First-principles data

DFT-r2SCAN predicts that NaS<sub>2</sub> (sodium tetrasulfide) in I-42d has an effective mass of holes in the a–b plane of 21 m0 and a hole effective mass along c of 2.2 m0.
DFT-r2SCAN predicts that ordered LaMg<sub>0.2</sub>Zn<sub>0.8</sub> in P4/mmm has a plasma frequency ω<sub>p</sub> of 3.50 eV, an rms electron group velocity at E<sub>F</sub> of 3.75 ×10⁵ m/s, a ρ·λ of 17.7 ×10⁻¹⁶ Ω m², a smallest intraband plasma frequency of 2.88 eV, a highest plasma frequency ω<sub>p</sub> in any direction of 3.78 eV and a ρλ product along the best axis of 15.8 ×10⁻¹⁶ Ω m².
DFT-r2SCAN gives NiRhP in P4/nmm an average volume of nickel atoms by Bader partitioning of 9.3 Å3, an average volume of rhodium atoms by Bader partitioning of 14.1 Å3 and an average volume of phosphorus atoms by Bader partitioning of 12.1 Å3.
DFT-HSE06 gives NaSbF<sub>4</sub> (sodium tetrafluoroantimonate) in P2<sub>1</sub>/c a calculated minimum direct band gap of 5.72 eV, a calculated SOC-corrected band gap of 5.54 eV and a calculated minimum direct band gap with spin-orbit coupling of 5.67 eV.
r2SCAN + spin-orbit coupling predicts that electrons in ordered Ga<sub>0.8</sub>Al<sub>0.2</sub>Sb in R3m (remark: The undoped crystal's own electrons and holes change the coefficient by 10 μV/K or more up to 10¹⁸ per cm³ at 900 K, and the second set's often at heavier doping and lower temperature too. Those values hang on the gap, and on giving electrons and holes the same relaxation time. r2SCAN usually makes a gap too narrow. HSE06 gives these bands a gap of 0.76 eV) has a Seebeck coefficient at 300 K and a carrier concentration of 1e+18 cm⁻³ of -141 uV/K, a Seebeck coefficient at 300 K and a carrier concentration of 1e+19 cm⁻³ of -131 uV/K and a Seebeck coefficient at 300 K and a carrier concentration of 1e+20 cm⁻³ of -77 uV/K.
r2SCAN+rVV10 gives Cr<sub>2</sub>Se<sub>2</sub>BrCl in Pmm2 an average volume of chromium atoms by Bader partitioning of 10.3 Å3, an average volume of selenium atoms by Bader partitioning of 26.4 Å3, an average volume of bromine atoms by Bader partitioning of 33.1 Å3 and an average volume of chlorine atoms by Bader partitioning of 28.4 Å3.
r2SCAN with HSE06 band edges gives F on Se's site in Cu2ZnSiSe2S2 in C2 (in the growth that favours it most) an E<sub>form</sub> at the VBM (q = +1) of 0.71 eV and an E<sub>form</sub> at the VBM (q = -1) of 3.97 eV.
DFT-PBEsol gives Ti<sub>3</sub>Ta<sub>2</sub>NbRu<sub>6</sub> in Fmm2 a DOS within ~0.4 eV of E<sub>F</sub> of 1.099 states/eV per atom.
r2SCAN with HSE06 band edges gives carbon-site phosphorus (PC) in Al<sub>5</sub>C<sub>3</sub>N in P6<sub>3</sub>mc (Wyck. 2a, frac. coords. 0 0 0.35) an unpaired electron count at charge +1 of 0.00 and an unpaired electron count at charge 0 of 1.
r2SCAN, harmonic gives SrGa<sub>2</sub>As<sub>2</sub>O<sub>7</sub> in R32 (element: O) an upper-to-lower edge frequency ratio of the lowest phonon band gap (r2SCAN, 1 if no gap) of 1.61, a zero-point energy (r2SCAN) of 64.7 meV/atom, a r2SCAN O-projected mean phonon frequency ⟨ω⟩ of 439 cm^-1 and a ⟨F⟩_O (r²SCAN) of 244 N/m.
DFT-r2SCAN predicts that RbNaGeO<sub>3</sub> in Pna2<sub>1</sub> has a hole effective mass along the a axis of 3.3 m0, a b-axis hole effective mass of 13 m0 and a hole effective mass along c of 16 m0.
DFT-HSE06 predicts that C6H8AgN3O2 in P21 has a calculated minimum direct band gap of 5.27 eV and a calculated SOC-corrected band gap of 5.25 eV.
r2SCAN+rVV10 predicts that ZnAl<sub>2</sub>GeSb<sub>4</sub> in P222<sub>1</sub> has a mass per unit volume of 4.92 g/cm³, an energy relative to competing phases of 19 meV/atom and a cohesive energy per atom of 3.17 eV atom⁻¹.
DFT-HSE06 predicts that SiS<sub>2</sub> (silicon disulfide) in P2<sub>1</sub>/c has a calculated VBM–CBM gap of 4.46 eV.
HSE06 + spin-orbit coupling gives electrons in Zn<sub>2</sub>Al<sub>2</sub>S<sub>5</sub> in P2<sub>1</sub> a Seebeck coefficient at 600 K and a carrier concentration of 1e+18 cm⁻³ of -431 uV/K, a Seebeck coefficient at 600 K and a carrier concentration of 1e+19 cm⁻³ of -242 uV/K and a Seebeck coefficient at 600 K and a carrier concentration of 1e+20 cm⁻³ of -125 uV/K.
r2SCAN+rVV10 gives HfZr<sub>2</sub>Se<sub>6</sub> in P-3m1 an atomic volume of 25.5 Å^3/atom.